Compound & Symmetry & Method & Volume of the unit cell [Å³] & Number of formula units Z & Volume per atom [Å³] \\
\hline
GdO2 & C2/m & r2SCAN+rVV10 & 159.7 & 4 & 13.31 \\